1. θ-aluminium oxide (space group No. 12), diffusion of interstitial Ga, 3+ charge state: r2SCAN [0 1 0] migration barrier 0.69 eV, E_m in the (1 0 0) plane (upper bound) 1.32 eV, 3D migration energy E_m (upper bound) 1.41 eV
2. Si, Cr migration by the interstitial mechanism, diamond-cubic, charge +1, unpaired electrons: 5: r2SCAN three-dimensional diffusion barrier 0.79 eV
3. polar orthorhombic hafnium dioxide, diffusion of interstitial Cu, 1+ charge state: HSE06 (remark: this method missed its lab check) [0 0 1] migration barrier 1.16 eV
4. β-trisilicon tetranitride, diffusion of interstitial Ar, neutral charge state: HSE06 (remark: this method missed its lab check) [0 0 1] migration barrier 0.05 eV
5. cadmium(II) telluride, diffusion of interstitial He, neutral charge state: HSE06 three-dimensional migration energy 0.38 eV
6. molybdenum hemicarbide (space group No. 60), Mo vacancy migration, path: the easiest: r2SCAN on a learned potential's paths migration energy 2.39 eV
7. anatase titanium(IV) oxide, diffusion of interstitial Ag, 1+ charge state: CCSD(T) embedded in RPA+ (remark: this method missed its lab check) three-dimensional diffusion barrier 0.94 eV